* Ba6Sb3O2 (No. 12): r2SCAN conventional cell volume 1639 Å³, number of atoms in the cell 44
* V2CuGa (No. 47): optPBE-vdW volume of the conventional unit cell (4 atoms) 53.57 Å³, volume per atom 13.39 Å³
* KCdZnF6 (No. 149): r2SCAN cell volume V 149.1 Å³, number of formula units Z 1
* Bi2OF4 (No. 2): r2SCAN+rVV10 unit cell volume (Z = 2) 202.0 Å³
* In2Ga2N3As (No. 160): PET-OMat-S (machine-learned potential) unit cell volume (hexagonal axes) 399.5 Å³, number of formula units Z 3
* AgInNCl (No. 160): optB88-vdW conventional cell volume (hexagonal axes, Z = 3) 217.0 Å³
* Cu: PBE unit cell volume 48.35 Å³, number of atoms in the cell 4
* PbSc2SnO6 (No. 123): r2SCAN conventional cell volume 131.7 Å³, number of atoms in the cell 10